With r2SCAN+U, we obtain for CaCr₂(PO₄)₂ in P1̄ a single-crystal elastic constant C45 of -7.7 GPa, a single-crystal elastic constant C46 of -3.7 GPa and a single-crystal elastic constant C56 of 9.8 GPa.
With r²SCAN, we obtain for Gd₂Si₂O₇ in P1̄ a single-crystal elastic constant C11 of 232 GPa, a single-crystal elastic constant C12 of 84.2 GPa, a single-crystal elastic constant C13 of 110 GPa, a single-crystal elastic constant C22 of 261 GPa, a single-crystal elastic constant C23 of 71.4 GPa and a single-crystal elastic constant C33 of 217 GPa.
Calculations on C₁₀H₁₄Br₂ClN in P1̄ with r2SCAN+rVV10 yield a single-crystal elastic constant C11 of 17.3 GPa, a single-crystal elastic constant C12 of 8.6 GPa, a single-crystal elastic constant C13 of 12.0 GPa, a single-crystal elastic constant C22 of 18.2 GPa, a single-crystal elastic constant C23 of 11.0 GPa and a single-crystal elastic constant C33 of 14.3 GPa.
Calculations on Tl2CuAsO4 in P21 with r²SCAN yield a single-crystal elastic constant C46 of 1.0 GPa.
Calculations on Mg₂MnPd₈ in C2/m with r²SCAN yield a single-crystal elastic constant C11 of 227 GPa, a single-crystal elastic constant C12 of 121 GPa, a single-crystal elastic constant C13 of 82.7 GPa, a single-crystal elastic constant C22 of 186 GPa, a single-crystal elastic constant C23 of 125 GPa and a single-crystal elastic constant C33 of 223 GPa.
With r²SCAN, we obtain for ordered CuInSe₁.₅S₀.₅ in C2 a single-crystal elastic constant C44 of 33.9 GPa, a single-crystal elastic constant C55 of 22.0 GPa, a single-crystal elastic constant C66 of 35.4 GPa, a single-crystal elastic constant C15 of -9.1 GPa, a single-crystal elastic constant C25 of 0.2 GPa and a single-crystal elastic constant C35 of 10.3 GPa.
Calculations on Ag₇Zn₃Ga₂ in Fmmm with r²SCAN yield a single-crystal elastic constant C11 of 148 GPa, a single-crystal elastic constant C12 of 88.3 GPa, a single-crystal elastic constant C13 of 58.9 GPa, a single-crystal elastic constant C22 of 102 GPa, a single-crystal elastic constant C23 of 94.9 GPa and a single-crystal elastic constant C33 of 148 GPa.
With r2SCAN+rVV10, we obtain for Ge3SeS2 in P21/m a single-crystal elastic constant C44 of 30.5 GPa, a single-crystal elastic constant C55 of 16.2 GPa, a single-crystal elastic constant C66 of 29.4 GPa, a single-crystal elastic constant C15 of 0.0 GPa, a single-crystal elastic constant C25 of -2.2 GPa and a single-crystal elastic constant C35 of 2.0 GPa.
Calculations on Ca6PtAg in Amm2 with r²SCAN yield a single-crystal elastic constant C11 of 44.9 GPa, a single-crystal elastic constant C12 of 21.5 GPa, a single-crystal elastic constant C13 of 14.8 GPa, a single-crystal elastic constant C22 of 45.7 GPa, a single-crystal elastic constant C23 of 23.7 GPa and a single-crystal elastic constant C33 of 33.9 GPa.
With r²SCAN, we obtain for Ba₂Ta₆O₁₅(SeO₃)₂ in C2/m a single-crystal elastic constant C11 of 267 GPa, a single-crystal elastic constant C12 of 109 GPa, a single-crystal elastic constant C13 of 110 GPa, a single-crystal elastic constant C22 of 217 GPa, a single-crystal elastic constant C23 of 87.9 GPa and a single-crystal elastic constant C33 of 186 GPa.
Calculations on Mg₂Rh₃In₂ in R3̄m with r²SCAN yield a single-crystal elastic constant C11 of 210 GPa, a single-crystal elastic constant C12 of 99.2 GPa, a single-crystal elastic constant C13 of 68.5 GPa, a single-crystal elastic constant C33 of 152 GPa, a single-crystal elastic constant C44 of 34.2 GPa and a single-crystal elastic constant C14 of 5.2 GPa.
With r²SCAN, we obtain for ScGa₂AlS₆ in C2/c a single-crystal elastic constant C44 of 51.6 GPa, a single-crystal elastic constant C55 of 43.9 GPa, a single-crystal elastic constant C66 of 29.7 GPa, a single-crystal elastic constant C15 of 2.2 GPa, a single-crystal elastic constant C25 of 10.0 GPa and a single-crystal elastic constant C35 of -14.4 GPa.
With r²SCAN, we obtain for ErPd2Si2 in I4/mmm a single-crystal elastic constant C11 of 212 GPa, a single-crystal elastic constant C12 of 80.5 GPa, a single-crystal elastic constant C13 of 127 GPa, a single-crystal elastic constant C33 of 235 GPa, a single-crystal elastic constant C44 of 68.8 GPa and a single-crystal elastic constant C66 of 46.4 GPa.
Calculations on La₃Zn₄Si₂ in C2/m with r²SCAN yield a single-crystal elastic constant C44 of 49.6 GPa, a single-crystal elastic constant C55 of 27.3 GPa, a single-crystal elastic constant C66 of 55.3 GPa, a single-crystal elastic constant C15 of -13.2 GPa, a single-crystal elastic constant C25 of 8.7 GPa and a single-crystal elastic constant C35 of -10.3 GPa.
With r²SCAN, we obtain for Sc₂Pt₂Zn₃ in C2/m a single-crystal elastic constant C46 of 0.7 GPa.
With r²SCAN, we obtain for Sr₃In₂Ga₂ in C2/m a single-crystal elastic constant C11 of 72.0 GPa, a single-crystal elastic constant C12 of 17.3 GPa, a single-crystal elastic constant C13 of 21.7 GPa, a single-crystal elastic constant C22 of 67.0 GPa, a single-crystal elastic constant C23 of 17.5 GPa and a single-crystal elastic constant C33 of 74.9 GPa.
Calculations on BaLa₅S₈ in I4̄ with r²SCAN yield a single-crystal elastic constant C16 of 2.2 GPa.
With r²SCAN, we obtain for Ti4AlSn in C2/m a single-crystal elastic constant C46 of -1.5 GPa.
Calculations on C₆H₆Cl₂KNO₃S in P2₁/c with r2SCAN+rVV10 yield a single-crystal elastic constant C46 of -0.8 GPa.
Calculations on ordered CuIn₀.₅Al₀.₅Se₁.₅S₀.₅ in P1 with r²SCAN yield a single-crystal elastic constant C11 of 91.5 GPa, a single-crystal elastic constant C12 of 56.6 GPa, a single-crystal elastic constant C13 of 58.4 GPa, a single-crystal elastic constant C22 of 92.6 GPa, a single-crystal elastic constant C23 of 58.4 GPa and a single-crystal elastic constant C33 of 92.7 GPa.
With r²SCAN, we obtain for In15SnO24 in C2 a single-crystal elastic constant C44 of 63.7 GPa, a single-crystal elastic constant C55 of 62.2 GPa, a single-crystal elastic constant C66 of 62.0 GPa, a single-crystal elastic constant C15 of -0.3 GPa, a single-crystal elastic constant C25 of -0.3 GPa and a single-crystal elastic constant C35 of -0.1 GPa.
Calculations on In3Ga7 in C2/m with r²SCAN yield a single-crystal elastic constant C44 of 5.9 GPa, a single-crystal elastic constant C55 of 2.7 GPa, a single-crystal elastic constant C66 of 20.4 GPa, a single-crystal elastic constant C15 of 0.1 GPa, a single-crystal elastic constant C25 of -4.0 GPa and a single-crystal elastic constant C35 of 7.2 GPa.
Calculations on Ba8In2P in C2/m with r²SCAN yield a single-crystal elastic constant C11 of 18.4 GPa, a single-crystal elastic constant C12 of 9.1 GPa, a single-crystal elastic constant C13 of 9.1 GPa, a single-crystal elastic constant C22 of 23.7 GPa, a single-crystal elastic constant C23 of 5.9 GPa and a single-crystal elastic constant C33 of 16.6 GPa.
With r²SCAN, we obtain for KAl9O14 in P21/c a single-crystal elastic constant C46 of 8.2 GPa.